Simulation summary

Rh5Nb (space group #65); r2SCAN; unit cell volume 171.1 Å³; number of formula units Z 2
Ta5VAu2 (space group P-4m2); r2SCAN; unit cell volume (8 atoms) 138.1 Å³
HgNiF6 (space group #148); r2SCAN; unit-cell volume (hexagonal axes, 24 atoms) 301.9 Å³; volume per atom 12.58 Å³
HgPBr (space group #8); PBE+D3(BJ); unit cell volume 171.3 Å³; number of formula units Z 2
Bi2In6SbTe2Se (space group #8); HSE06; unit cell volume (24 atoms) 693.1 Å³
Mg3Sc4Ru (space group P4/mmm); PBEsol; volume of the unit cell 169.6 Å³; number of atoms in the cell 8
SnHf3 (space group #221); r2SCAN; unit cell volume (4 atoms) 86.12 Å³; volume per atom 21.53 Å³
TaMoCN (space group P3m1); r2SCAN; conventional cell volume (12 atoms) 128.3 Å³
AlLa3Ge (space group #26); PBEsol; unit cell volume (10 atoms) 284.6 Å³; volume per atom 28.46 Å³
2H-elemental silicon; modified Tersoff (force field); volume of the unit cell 80.01 Å³; number of atoms in the cell 4
TlNi3N (space group #221); PBEsol; unit cell volume 57.10 Å³; number of formula units Z 1
LiFr2SbAt6 (space group #225); r2SCAN+rVV10; volume of the unit cell 1822 Å³; number of formula units Z 4; volume per atom 45.56 Å³
Zn3Ni20P6 (space group #225); r2SCAN; volume of the conventional unit cell 1305 Å³; number of formula units Z 4
AgCuHgSnSe4 (space group Aem2); SevenNet-0 (machine-learned potential); unit cell volume (Z = 4) 881.9 Å³
Heusler GaTaNi2; PBE; cell volume V 214.1 Å³; number of atoms in the cell 16; volume per atom 13.38 Å³
Na5AuAs2 (space group R-3m); r2SCAN+rVV10; unit cell volume (hexagonal axes) 549.6 Å³; number of atoms in the cell 24
CdLiKO2 (space group #156); PBEsol; unit cell volume 71.71 Å³; number of atoms in the cell 5
BiLaNa2TeS3 (space group #6); r2SCAN; volume of the unit cell (Z = 1) 215.8 Å³; volume per atom 26.97 Å³
Cu2Co3W (space group #123); PET-OMat-S (machine-learned potential); unit cell volume (Z = 1) 71.96 Å³
B1 barium monosulfide; PBE; unit cell volume 267.7 Å³; number of formula units Z 4
YCdRbF6 (space group #149); r2SCAN; unit cell volume 179.7 Å³; number of formula units Z 1
Ba6P2I3Br (space group #12); r2SCAN+rVV10; conventional cell volume 933.8 Å³; number of atoms in the cell 24; volume per atom 38.91 Å³
YTeSe2O (space group #129); MACE-MPA-0 (machine-learned potential); unit cell volume 230.0 Å³; number of formula units Z 2
SrNaSb (space group #62); HSE06; volume of the unit cell (12 atoms) 384.4 Å³; volume per atom 32.03 Å³